Calculated properties

[DFT-r2SCAN] orthorhombic Cu1 Na1 S3 Ti1 [Pnma, orthorhombic]: bulk modulus B = 47 GPa
[phonons at Γ and the response to a field (r2SCAN)] rhombohedral Ag1 Sc1 Se2 [R-3m, rhombohedral], temperature: 300, bands: hse06, carriers: holes, doping: 19: zero-frequency dielectric constant ε(0) given to AMSET = 27.3, effective energy of the polar optical phonons = 23 meV
[DFT-r2SCAN] CeNpS4 [P4/mmm]: mean Ce Bader volume = 18.2 Å³, mean Np Bader volume = 18.7 Å³, mean S Bader volume = 25.5 Å³
[r2SCAN+U shifted to the HSE06 gap] orthorhombic Cs1 F6 Ga1 Ni1 [Imma, orthorhombic]: RI (long-wavelength limit) = 1.50, electronic dielectric constant = 2.24, RI at 589 nm = 1.51, Δn (long-wavelength limit) = 0.009, birefringence at a wavelength of 589 nm = 0.010, Abbe coefficient = 81
[r2SCAN+rVV10 with HSE06 band edges] CaTiO3 (100) (Pnma)/AlSb (110) (F-43m) interface: hole barrier from CaTiO3 into AlSb = -3.09 eV, electron barrier from AlSb into CaTiO3 = -0.717 eV
[r2SCAN+rVV10] tetragonal Br2 La1 O2 Y1 [P4mm, tetragonal]: ΔH_f = -3.3 eV atom⁻¹
[DFT-r2SCAN] Sc6CuAg5 [Immm]: ρλ figure of merit along the worst transport axis = 11.9 ×10⁻¹⁶ Ω m²
[DFT-HSE06] orthorhombic O5 V1 Y2 [Pnma, orthorhombic]: ΔH_f = -3.4 eV atom⁻¹
[r2SCAN+U] FrNbV2O8 [P-3m1] (remark: without LO-TO splitting): highest-frequency Γ mode without LO–TO splitting = 1027 cm^-1
[DFT-r2SCAN] cubic O1 S3 Zn4 [P-43m, cubic], (110) facet, top layer Zn2OS, then Zn, from the bulk band edges: E_vac − E_CBM = 4.3 eV
[DFT-r2SCAN] Pr2MgGe3 [Pnma] (remark: 4f levels left out): calculated band gap = 0.0 eV
[r2SCAN+rVV10] Pm-3m ScPt3(100) on I4/mmm Ca4As2O(001) (remark: this method failed a lab check: work of separation): ideal work of separation = 1.88 J/m^2
[DFT-r2SCAN] monoclinic Ba1 Ga2 O6 Te1 [C2/c, monoclinic]: calculated smallest direct band-gap energy E_g,dir = 3.55 eV, calculated energy gap including spin-orbit interaction = 3.50 eV
[DFT-HSE06] orthorhombic Ag1 Se2 Tm1 [P212121, orthorhombic]: electronic dielectric constant = 7.21, refractive index = 2.68, birefringence δ = 0.113, below-gap reflectance = 0.209, α_e = 15.5 Å³ per formula unit
[r2SCAN+rVV10] monoclinic Br6 Cs2 La1 Rb1 [P21/c, monoclinic]: m_h* (∥ b) = 9.6 m_e, effective hole mass parallel to a = 21 m_e, hole effective mass perpendicular to the ab plane = 41 m_e
[r2SCAN+rVV10] orthorhombic Al1 Ga1 Se5 Sr2 [Cmc21, orthorhombic]: calculated band gap = 1.8 eV
[DFT-r2SCAN] tetragonal Ca1 Cu3 Ga4 [P4/mmm, tetragonal]: absorption cross section per particle volume (C_abs/V) for a small sphere immersed in water, 400 to 700 nm = 17 μm²/μm³, absorption cross section per particle volume (C_abs/V) for a small sphere immersed in water, 700 to 1350 nm = 2.5 μm²/μm³
[DFT-r2SCAN] SrWN3 [P1], at 300 K: cutoff frequency for 50% of the phonon heat transport = 64 cm^-1, cutoff frequency for 90% of the phonon heat transport = 143 cm^-1
[DFT-r2SCAN] cubic Ag1 Cr4 Cu1 Se8 [F-43m, cubic] (remark: metallic, and in good metals electrons carry most of the heat): Pugh ratio (K/G) = 3.41, longitudinal acoustic velocity = 4.27 km/s, speed of sound (transverse waves) = 1.96 km/s, average elastic wave velocity v_m = 2.21 km/s, Debye temperature T_D = 239 K, minimal lattice thermal conductivity (k_min) = 0.60 W/m·K
[DFT-PBEsol] rhombohedral Mg1 S3 Zn2 [R3m, rhombohedral]: volume = 20 Å3/atom
[r2SCAN+rVV10 shifted to the HSE06 gap] KAcTiS4 [P21/m]: threshold energy for direct absorption of 1 per micrometer = 3.39 eV, calculated blueshift of the absorption onset from the bandgap = 0.25 eV, threshold energy for direct absorption of 10 per micrometer = 3.63 eV, linear absorption coefficient (direct transitions, 589 nm) = 0.00 per μm, ideal PCE at 0.5 μm absorber thickness (direct transitions only) = 1.7 %
[PET-MAD-S 1.6 (machine-learned potential)] monoclinic Nb6 Ti2 Zr1 [C2/m, monoclinic], (010) facet, 4.6 Å thick film: surface energy = 2.0 J/m^2
[DFT-r2SCAN] rhombohedral Ba1 Cu4 P10 [R3m, rhombohedral]: volume = 19 Å3/atom
[DFT-HSE06] rhombohedral Ce2 N1 O1 [R-3m, rhombohedral]: calculated band gap = 0.0 eV
[PET-OMat-S (machine-learned potential)] tetragonal Cu1 In4 Pt1 [I422, tetragonal]: volume = 21 Å3/atom
[r2SCAN+rVV10] monoclinic La1 Rb2 Te4 Y1 [P2/m, monoclinic]: volume = 39 Å3/atom
[r2SCAN+rVV10 shifted to the HSE06 gap] orthorhombic C4H8ClLiO2 [P212121, orthorhombic]: real part of the refractive index for E ∥ a at 589 nm = 1.59, n_b(589 nm) = 1.56, refractive index for 589 nm light polarised parallel to the c-axis = 1.56
[r2SCAN+rVV10] triclinic C12H13BF2O4 [P-1, triclinic]: m_e* = 19.00 m_e
[r2SCAN+rVV10] Lu2Ti2O7 (100) (Fd-3m)/RuGe (100) (P213): ideal work of separation = 1.06 J/m^2, minimum interfacial distance = 1.88 Å, interface dipole = 0.823 eV
[r2SCAN + spin-orbit coupling] orthorhombic B3 F1 O10 Pb6 [Pbcm, orthorhombic]: spin splitting ΔE_VB = 0.00 meV, valence-band spin-splitting coefficient α = 0.00 eV Å, spin splitting of the conduction band = 0.00 meV, SOC-induced spin-splitting parameter α (conduction band) = 0.00 eV Å
[DFT-r2SCAN] hexagonal Hf3 Ni1 Sb2 Ti3 [P-62m, hexagonal]: V_zz at the Hf nucleus = 10.2 ×10²¹ V/m², EFG asymmetry parameter η at the Hf site = 0.58, unsigned quadrupole coupling constant (QCC) of Hf = 828 MHz, highest nuclear quadrupole resonance frequency of hafnium = 171 MHz, V_zz at the Ti nucleus = 3.49 ×10²¹ V/m², EFG asymmetry parameter η at the Ti site = 0.82
[r2SCAN shifted to the HSE06 gap] rhombohedral cesium dodecachloro-closo-dodecaborate [R-3, rhombohedral]: refractive index for 589 nm light polarised normal to the c axis = 1.73, refractive index for 589 nm light polarised parallel to the c-axis = 1.72